With r2SCAN+rVV10, we obtain for amorphous Ge5Se85Te10 (remark: a learned potential made the glass) a ρ of 4.402 g/cm³, an E of 12.694 GPa, a mean coordination number ⟨r⟩ of 2.120, a mean nearest-neighbour bond distance of 2.409 Å and a formation energy per atom (E_form) of 0.050 eV atom⁻¹. With r2SCAN + spin-orbit coupling, we obtain for LaWN3 (R3m) an energy separation of the spin-split valence bands of 0.00 meV and a conduction-band spin splitting of 230 meV.